Calculated properties

When Al₃BP₄ [R3m] is calculated with r2SCAN meta-GGA, the volume is 18 Å³ per atom.

When amorphous 84HfO₂·16MgO is calculated with r2SCAN+rVV10 (remark: a learned potential made the glass), the harmonic heat capacity (100 K) is 0.121 J/(g K), the harmonic heat capacity (150 K) is 0.181 J/(g K), the harmonic heat capacity (200 K) is 0.230 J/(g K), the harmonic heat capacity (250 K) is 0.266 J/(g K), the harmonic heat capacity (300 K) is 0.292 J/(g K) and the harmonic heat capacity (400 K) is 0.326 J/(g K).

When ZrAg₂F₇ [C2/c] is calculated with r2SCAN meta-GGA, the mean Bader charge (Ag) is 1.09 e, the mean Bader charge (Zr) is 2.88 e and the mean Bader charge (F) is -0.72 e.

We ran r2SCAN+rVV10 with HSE06 band edges on Pmn21 AgCu2PS4(110) on I41/amd ZrSiO4(110) and found that its valence offset (film less substrate) is 3.21 eV and its conduction offset (film less substrate) is -0.78 eV.

When Bi4As2Se3 [P-3m1] is calculated with rev-vdW-DF2, the density is 8.01 g/cm³ and the energy above competing phases is 26 meV/atom.

We ran vdW-DF2 on Hg₄CdZnS₂Se₄ [Cm] and found that its formation energy is -0.3 eV per atom.

We ran the RPA on formation and cohesion (on r2SCAN's orbitals) on Be₂MgTe₃ [Cc] and found that its cohesive energy by the RPA is 3.10 eV per atom and its formation energy by the RPA is -0.70 eV per atom.

We ran r2SCAN meta-GGA on Cu₂TiSi₂ [I4/mmm] and found that its interband ε2 (3 eV) is 15 and its interband ε2 (5 eV) is 10.

When AgBa₈As₅ [I4̄] is calculated with r2SCAN+rVV10, the bulk modulus is 31 GPa.

When ζ-V₄C₃ is calculated with r2SCAN meta-GGA, the net magnetic moment is 0.0 μB per atom.

We ran HSE06 hybrid DFT on C₁₀H₁₀BCl₂F₄Mo [Pmmn] and found that its computed least direct gap is 2.73 eV.

We ran r2SCAN meta-GGA on AlIn₃Cu₂ [P4̄m2] and found that its root-mean-square Fermi velocity is 12.34 10⁵ m/s, its plasma frequency along a is 7.99 eV, its plasma frequency along b is 7.99 eV and its plasma frequency along c is 7.63 eV.

We ran r2SCAN meta-GGA on Sc₄GeAsSe₂ [P2/m] and found that its shear modulus is 57.5 GPa, its Young's modulus is 141 GPa, its Poisson ratio is 0.22, its density is 4.87 g/cm³, its hydrostatic bulk modulus is 84.8 GPa and its universal anisotropy index is 0.32.

When C12H15IO6 [P21] is calculated with r2SCAN+rVV10, the electrons per atom (filled shells, C 2p) is 2.6, the band centre from the valence band top (filled shells, C 2p) is -5.37 eV, the electrons per atom (filled shells, H 1s) is 0.6, the band centre from the valence band top (filled shells, H 1s) is -5.95 eV, the electrons per atom (filled shells, O 2p) is 4.6 and the band centre from the valence band top (filled shells, O 2p) is -4.52 eV.

When beta-vanadia [P2₁/m] is calculated with DFT-LDA, the hole mass (harmonic mean over directions) is 2.685 m_e.

We ran rev-vdW-DF2 on 2H-tungsten(IV) selenide [P6₃/mmc] (uniaxial strain ε = -1.5% along [112̄0]) and found that its energy relative to the unstrained cell is 2.828 meV/atom and its uniaxial stress, positive in tension is -2.920 GPa.